Simulation summary

Within r2SCAN+D3(BJ), a (010)-oriented orthorhombic SnIn₂TeO₈ surface (space group Cmmm) (t_film = 3.5 Å) is found to have a surface electron affinity of 5.33 eV.
a (010)-oriented orthorhombic KF·2H₂O surface (space group Pmc2₁) (FH₂-terminated, with H beneath, from the bulk band edges) was studied in r2SCAN+rVV10, where its surface electron affinity equals 0.31 eV.
a (102̄)-oriented Tutton salt Rb₂Ni(SeO₄)₂·6H₂O surface (terminated by half a plane of H, with half a plane of H and H beneath, from the bulk band edges) was studied in r2SCAN+U, where its surface electron affinity equals 2.12 eV.
a (101̄1)-oriented hexagonal Mo₂K₃Br₉ surface (space group P6₃/m) (Br-terminated, with K beneath, from the bulk band edges) was studied in r2SCAN+U+rVV10, where its surface electron affinity equals 3.24 eV.
Within DFT (r2SCAN), the (112) surface of Ba3Zr2O7 (space group I4/mmm) (ending in Ba (out of BaO) over O (out of BaO) and 2 O, from the bulk band edges) is found to have a surface electron affinity of 0.54 eV.
The (30-1) surface of HgZnS2 (space group Cm) (ending in Hg2Zn2S3 over S, from the bulk band edges) was studied in DFT (r2SCAN), where its surface electron affinity equals 5.14 eV.
A (100)-oriented surface of danburite (CaSi₂B₂O₈) (O-terminated, with 2 B, 2 O and 2 O beneath, from the bulk band edges) was studied in DFT (r2SCAN), where its surface electron affinity equals 0.80 eV.
a (103)-oriented stannite CdCu₂GeS₄ surface (S-terminated, with Ge beneath, from the bulk band edges) was studied in DFT (r2SCAN), where its surface electron affinity equals 4.57 eV.
a (110)-oriented monoclinic Y₅La₁₁O₂₄ surface (space group C2) (LaO₂-terminated, with La₃O₄ beneath, from the bulk band edges) was studied in hybrid DFT (HSE06), where its surface electron affinity equals 0.19 eV.
a (111̄)-oriented monoclinic Fe₂CaSi₄O₁₂ surface (space group C2) (terminated by Ca₀.₅O (out of CaO), with Si beneath, from the bulk band edges) was studied in hybrid DFT (HSE06), where its surface electron affinity equals 4.12 eV.
A sheet of Cu2CrSe4 (space group I-42m) (1 layer) was studied in r2SCAN+rVV10, where its surface electron affinity equals 4.83 eV.
The (111) surface of Ru2TiSi (space group Fm-3m) (ending in half a plane of Ti over Ru, from the bulk band edges) was studied in hybrid DFT (HSE06), where its surface electron affinity equals 2.29 eV.
a (201)-oriented orthorhombic LaS₂ surface (space group Pnma) (S-terminated, with S and 2 S beneath, from the bulk band edges) was studied in hybrid DFT (HSE06), where its surface electron affinity equals 3.76 eV.
A sheet of orthorhombic GaInSe₃ (space group Cmc2₁) (2-layer-thick film) was studied in DFT (LDA), where its surface electron affinity equals 5.10 eV.
a (100)-oriented tetragonal TaRhO₄ surface (space group I4₁md) (O-terminated, with RhTaO₂ beneath, from the bulk band edges) was studied in DFT (r2SCAN), where its surface electron affinity equals 5.12 eV.
Within DFT (LDA), the (100) surface of PbB2Se4 (space group I422) (11.1 Å film) is found to have a surface electron affinity of 4.25 eV.
Within DFT (r2SCAN), the (010) surface of farringtonite Mg3(PO4)2 (space group P21/c) (ending in half a plane of Mg over O, from the bulk band edges) is found to have a surface electron affinity of 0.87 eV.
a (110)-oriented pyrite-type ZnO₂ surface (t_film = 3.4 Å) was studied in hybrid DFT (HSE06), where its surface electron affinity equals 3.66 eV.
a (100)-oriented orthorhombic ZnSr₂BaO₄ surface (space group Cmcm) (ZnSr2BaO4-terminated, with ZnSr2BaO4 beneath, from the bulk band edges) was studied in hybrid DFT (HSE06), where its surface electron affinity equals 0.26 eV.
a (001)-oriented triclinic BiLaSrBaO₆ surface (space group P1̄) (O-terminated, with O and LaBi beneath, from the bulk band edges) was studied in DFT (r2SCAN), where its surface electron affinity equals 2.61 eV.
a (100)-oriented monoclinic Bi₂Se₃O₉ surface (space group P2₁/c) (O-terminated, with Se beneath, from the bulk band edges) was studied in DFT (r2SCAN), where its surface electron affinity equals 2.88 eV.
Within DFT (r2SCAN), a (100)-oriented orthorhombic WHoB₄ surface (space group Pbam) (terminated by B (out of HoWB), with B, HoW (out of HoWB) and B beneath, from the bulk band edges) (remark: 4f levels left out) is found to have a surface electron affinity of 4.20 eV.
a (111)-oriented double perovskite WCoBa₂O₆ surface (terminated by half a plane of Co, with BaO₃ beneath, from the bulk band edges) was studied in r2SCAN+U, where its surface electron affinity equals 1.73 eV.
a (100)-oriented orthorhombic AlScSr₂Se₅ surface (space group Cmc2₁) (terminated by half a plane of AlScSr2Se5, with AlScSr2Se5 beneath, from the bulk band edges) was studied in hybrid DFT (HSE06), where its surface electron affinity equals 3.03 eV.
Within N12, the (100) surface of CaSnO3 (space group Pnma) (11.4 Å film) is found to have a surface electron affinity of 4.28 eV.
Within r2SCAN+U, a (001)-oriented perovskite VSmO₃ surface (terminated by 2 O, with O beneath, from the bulk band edges) (remark: 4f levels left out) is found to have a surface electron affinity of 2.74 eV.
a (112̄0)-oriented rhombohedral Sn₂Pb₃Se₅ surface (space group R3̄m) (t_film = 4.3 Å) was studied in DFT (PBEsol), where its surface electron affinity equals 3.40 eV.
A (010) film of NbAgRb₂S₄ (thickness ≈ 14 Å, Se substituted for the outermost S) was studied in hybrid DFT (HSE06), where its electron affinity equals 3.03 eV.
Within hybrid DFT (HSE06), a (001)-oriented Ruddlesden-Popper MnCa₂O₄ surface (space group I4₁/acd) (O-terminated, with Ca beneath, from the bulk band edges) is found to have a surface electron affinity of 2.40 eV.
Within hybrid DFT (HSE06), Sb substituting for Se in a sheet of Sn2S3Se (1 in 6) (remark: doubtful) is found to have an electron affinity of 5.62 eV.
Within hybrid DFT (HSE06), the (110) surface of Y3VO7 (space group C2221) (ending in O over 2 O, from the bulk band edges) is found to have a surface electron affinity of 4.44 eV.
a (001)-oriented trirutile Fe₂TeO₆ surface (FeO₂-terminated, with TeO₂ beneath, from the bulk band edges) was studied in r2SCAN+U, where its surface electron affinity equals 4.11 eV.